Simulation summary

crystal & symmetry & theory & remark & result \\
\hline
SrPbF6 & P312 & HSE06+BSE & - & binding energy of the lowest direct exciton 3.044 eV; energy of the lowest bright exciton 3.202 eV; refractive index at 589 nm with excitons 1.602 \\
ScBN2 & R3m & HSE06+BSE & - & binding energy of the lowest direct exciton 0.330 eV; energy of the lowest bright exciton 2.820 eV; refractive index at 589 nm with excitons 2.789 \\
zircon-type GdVO$_4$ & - & HSE06+BSE & doubtful & binding energy of the lowest direct exciton 1.351 eV; refractive index at 589 nm with excitons 2.149 \\
YBO$_3$ & P2$_1$/m, no. 11 & HSE06+BSE & - & binding energy of the lowest direct exciton 0.881 eV; refractive index at 589 nm with excitons 1.947 \\